First-principles data

When MgIn2GaSn2 (space group Ibam) is calculated with DFT (r2SCAN), the electrons per atom (filled shells, In 5s) is 1.4, the band centre from the Fermi level (filled shells, In 5s) is -4.57 eV, the electrons per atom (filled shells, In 5p) is 1.7, the band centre from the Fermi level (filled shells, In 5p) is -3.55 eV, the electrons per atom (filled shells, Ga 4s) is 1.4 and the band centre from the Fermi level (filled shells, Ga 4s) is -5.45 eV.
We ran r2SCAN+U on CrV₂O₅ (space group Cc, monoclinic) and found that its electrons per atom (filled shells, Cr 3d) is 4.1, its band centre from the valence band top (filled shells, Cr 3d) is -3.22 eV, its electrons per atom (filled shells, V 3d) is 3.0, its band centre from the valence band top (filled shells, V 3d) is -3.30 eV, its electrons per atom (filled shells, O 2p) is 5.0 and its band centre from the valence band top (filled shells, O 2p) is -4.70 eV.
When K₂CaCdAs₂ (space group P4̄m2, tetragonal) is calculated with r2SCAN+rVV10, the electrons per atom (filled shells, K 3p) is 6.0, the band centre from the valence band top (filled shells, K 3p) is -14.23 eV, the electrons per atom (filled shells, Cd 4d) is 10, the band centre from the valence band top (filled shells, Cd 4d) is -8.08 eV, the electrons per atom (filled shells, As 4s) is 1.8 and the band centre from the valence band top (filled shells, As 4s) is -9.28 eV.
When KGaTi₂O₆ (space group C2/c, monoclinic) is calculated with DFT (r2SCAN), the electrons per atom (filled shells, Ti 3d) is 2.0, the band centre from the valence band top (filled shells, Ti 3d) is -2.56 eV, the electrons per atom (filled shells, O 2p) is 4.9 and the band centre from the valence band top (filled shells, O 2p) is -1.79 eV.
When ZrCrMn (space group Imma, orthorhombic) is calculated with DFT (r2SCAN), the electrons per atom (filled shells, Zr 4d) is 3.2, the band centre from the Fermi level (filled shells, Zr 4d) is -1.76 eV, the electrons per atom (filled shells, Cr 3d) is 5.0, the band centre from the Fermi level (filled shells, Cr 3d) is -2.10 eV, the electrons per atom (filled shells, Mn 3d) is 5.7 and the band centre from the Fermi level (filled shells, Mn 3d) is -2.70 eV.
We ran r2SCAN+U+rVV10 on Co₄(C₂O₄)(PO₄)₂·2H₂O (space group P2₁/c, monoclinic) and found that its electrons per atom (filled shells, Co 3d) is 7.2, its band centre from the valence band top (filled shells, Co 3d) is -2.42 eV, its electrons per atom (filled shells, H 1s) is 0.4, its band centre from the valence band top (filled shells, H 1s) is -7.72 eV, its electrons per atom (filled shells, C 2p) is 1.8 and its band centre from the valence band top (filled shells, C 2p) is -7.25 eV.
We ran DFT (r2SCAN) on Ti₂MnIr (space group P4/mmm, tetragonal) and found that its electrons per atom (filled shells, Ti 3d) is 2.9, its band centre from the Fermi level (filled shells, Ti 3d) is -2.50 eV, its electrons per atom (filled shells, Mn 3d) is 6.0, its band centre from the Fermi level (filled shells, Mn 3d) is -1.40 eV, its electrons per atom (filled shells, Ir 5d) is 7.9 and its band centre from the Fermi level (filled shells, Ir 5d) is -4.12 eV.
When SrCu2GeP (space group I4mm) is calculated with DFT (r2SCAN), the electrons per atom (filled shells, P 3p) is 4.2 and the band centre from the Fermi level (filled shells, P 3p) is -3.93 eV.
We ran DFT (r2SCAN) on VWMoCr (space group F4̄3m, cubic) and found that its electrons per atom (filled shells, V 3d) is 3.8, its band centre from the Fermi level (filled shells, V 3d) is -1.67 eV, its electrons per atom (filled shells, W 5d) is 4.9, its band centre from the Fermi level (filled shells, W 5d) is -2.59 eV, its electrons per atom (filled shells, Mo 4d) is 5.4 and its band centre from the Fermi level (filled shells, Mo 4d) is -2.48 eV.
We ran r2SCAN+rVV10 on GdOAt (space group P4/nmm, tetragonal) and found that its electrons per atom (filled shells, At 6p) is 5.3 and its band centre from the valence band top (filled shells, At 6p) is -1.65 eV.
When ZnPdGaO4 (space group C2/m) is calculated with DFT (r2SCAN), the electrons per atom (filled shells, Ga 4p) is 0.7, the band centre from the Fermi level (filled shells, Ga 4p) is -5.95 eV, the electrons per atom (filled shells, O 2p) is 5.0 and the band centre from the Fermi level (filled shells, O 2p) is -4.81 eV.
We ran DFT (r2SCAN) on Zr₃RuCu₂ (space group P3̄m1, trigonal) and found that its electrons per atom (filled shells, Zr 4d) is 3.1, its band centre from the Fermi level (filled shells, Zr 4d) is -2.27 eV, its electrons per atom (filled shells, Ru 4d) is 7.4, its band centre from the Fermi level (filled shells, Ru 4d) is -2.63 eV, its electrons per atom (filled shells, Cu 3d) is 9.6 and its band centre from the Fermi level (filled shells, Cu 3d) is -3.37 eV.
We ran r2SCAN+U+rVV10 on Rb2KWCl8 (space group P-1) and found that its electrons per atom (filled shells, Rb 4p) is 6.0, its band centre from the valence band top (filled shells, Rb 4p) is -8.94 eV, its electrons per atom (filled shells, K 3p) is 6.0, its band centre from the valence band top (filled shells, K 3p) is -11.95 eV, its electrons per atom (filled shells, W 5d) is 4.1 and its electrons per atom (filled shells, Cl 3p) is 5.5.
When ordered CdI₀.₅Cl₁.₅ (space group C2/m, monoclinic) is calculated with r2SCAN+rVV10, the electrons per atom (filled shells, Cd 4d) is 10, the band centre from the valence band top (filled shells, Cd 4d) is -7.69 eV, the electrons per atom (filled shells, I 5p) is 5.5, the band centre from the valence band top (filled shells, I 5p) is -1.55 eV, the electrons per atom (filled shells, Cl 3p) is 5.7 and the band centre from the valence band top (filled shells, Cl 3p) is -2.66 eV.
We ran DFT (r2SCAN) on Ca₂Au₂In₃ (space group C2/m, monoclinic) and found that its electrons per atom (filled shells, Au 5d) is 9.7, its band centre from the Fermi level (filled shells, Au 5d) is -4.99 eV, its electrons per atom (filled shells, In 5s) is 1.3, its band centre from the Fermi level (filled shells, In 5s) is -5.63 eV, its electrons per atom (filled shells, In 5p) is 2.5 and its band centre from the Fermi level (filled shells, In 5p) is -2.86 eV.
We ran DFT (r2SCAN) on Pd₂Ag₂Ga₇ (space group C2/m, monoclinic) and found that its electrons per atom (filled shells, Pd 4d) is 9.2, its band centre from the Fermi level (filled shells, Pd 4d) is -3.96 eV, its electrons per atom (filled shells, Ag 4d) is 9.7, its band centre from the Fermi level (filled shells, Ag 4d) is -5.40 eV, its electrons per atom (filled shells, Ga 4s) is 1.2 and its band centre from the Fermi level (filled shells, Ga 4s) is -6.10 eV.
When MgRhAs (space group P4/nmm, tetragonal) is calculated with DFT (r2SCAN), the electrons per atom (filled shells, Rh 4d) is 8.4, the band centre from the Fermi level (filled shells, Rh 4d) is -3.11 eV, the electrons per atom (filled shells, As 4s) is 1.7, the band centre from the Fermi level (filled shells, As 4s) is -12.14 eV, the electrons per atom (filled shells, As 4p) is 4.1 and the band centre from the Fermi level (filled shells, As 4p) is -4.40 eV.
We ran DFT (r2SCAN) on V₄Cr₂C₃S₃ (space group C2/c, monoclinic) and found that its electrons per atom (filled shells, V 3d) is 3.8, its band centre from the Fermi level (filled shells, V 3d) is -2.80 eV, its electrons per atom (filled shells, Cr 3d) is 4.9, its band centre from the Fermi level (filled shells, Cr 3d) is -2.95 eV, its electrons per atom (filled shells, C 2p) is 3.4 and its band centre from the Fermi level (filled shells, C 2p) is -4.22 eV.
When Zn₂AsBr (space group I4̄2d, tetragonal) is calculated with r2SCAN+rVV10, the electrons per atom (filled shells, Zn 3d) is 10, the band centre from the valence band top (filled shells, Zn 3d) is -6.41 eV, the electrons per atom (filled shells, As 4s) is 1.8, the band centre from the valence band top (filled shells, As 4s) is -10.15 eV, the electrons per atom (filled shells, As 4p) is 4.7 and the band centre from the valence band top (filled shells, As 4p) is -1.65 eV.
We ran DFT (r2SCAN) on Na₃GaNp₃S₈ (space group R3̄m, rhombohedral) and found that its electrons per atom (filled shells, S 3p) is 4.7 and its band centre from the Fermi level (filled shells, S 3p) is -2.95 eV.
When Sc₂MnSn₂ (space group C2/m, monoclinic) is calculated with DFT (r2SCAN), the electrons per atom (filled shells, Sc 3d) is 1.9, the band centre from the Fermi level (filled shells, Sc 3d) is -1.75 eV, the electrons per atom (filled shells, Mn 3d) is 5.6, the band centre from the Fermi level (filled shells, Mn 3d) is -3.28 eV, the electrons per atom (filled shells, Sn 5s) is 1.4 and the band centre from the Fermi level (filled shells, Sn 5s) is -8.10 eV.
When Ba₂Co₂P₂N (space group C2/m, monoclinic) is calculated with DFT (r2SCAN), the electrons per atom (filled shells, N 2p) is 4.3 and the band centre from the Fermi level (filled shells, N 2p) is -4.21 eV.
We ran DFT (r2SCAN) on La₂NiIn (space group P4/mmm, tetragonal) and found that its electrons per atom (filled shells, In 5s) is 1.2, its band centre from the Fermi level (filled shells, In 5s) is -5.31 eV, its electrons per atom (filled shells, In 5p) is 2.0 and its band centre from the Fermi level (filled shells, In 5p) is -1.57 eV.
We ran DFT (r2SCAN) on Cr₄AlSi (space group P4/mmm, tetragonal) and found that its electrons per atom (filled shells, Cr 3d) is 5.2, its band centre from the Fermi level (filled shells, Cr 3d) is -2.73 eV, its electrons per atom (filled shells, Al 3p) is 2.3, its band centre from the Fermi level (filled shells, Al 3p) is -3.93 eV, its electrons per atom (filled shells, Si 3p) is 2.8 and its band centre from the Fermi level (filled shells, Si 3p) is -4.87 eV.